Calculated properties

r2SCAN meta-GGA run on Y₄As₃S (#139) finished: volume of the unit cell = 381.0 Å³, number of formula units Z = 2
r2SCAN meta-GGA run on Al₂Rh (#227) finished: volume of the unit cell = 1428 Å³, number of atoms in the cell = 96
r2SCAN+U run on FeCd₂O₄ (#15) finished: volume of the unit cell = 363.2 Å³, number of formula units Z = 4
r2SCAN meta-GGA run on LuAuAl (Pnma) finished: volume of the unit cell = 237.0 Å³, number of formula units Z = 4, volume per atom = 19.75 Å³
HSEsol run on Al₇Mg₁₆Ag₈SbTe₃₂ (#121) finished: volume of the unit cell = 4072 Å³, number of atoms in the cell = 128
rev-vdW-DF2 run on Mo3WS8 (P-6m2) finished: volume of the unit cell = 214.3 Å³, number of formula units Z = 1
r2SCAN meta-GGA run on Bi2Al2V2O9 (Pbam) finished: volume of the unit cell = 386.7 Å³, number of formula units Z = 2
HSE06 hybrid DFT run on MoRh3Al2 (P4/mmm) finished: volume of the unit cell (6 atoms) = 80.65 Å³, volume per atom = 13.44 Å³
SevenNet-0 (machine-learned potential) run on CaBa₃ (#187) finished: volume of the unit cell (4 atoms) = 236.1 Å³
r2SCAN meta-GGA run on Sc6Pd2In (Immm) finished: volume of the unit cell (36 atoms) = 785.9 Å³
r2SCAN meta-GGA run on Li₄O₃H₃Cl (#11) finished: volume of the unit cell = 241.6 Å³, number of atoms in the cell = 22
r2SCAN meta-GGA run on TiP-type HfAs finished: volume of the unit cell = 157.4 Å³, number of formula units Z = 4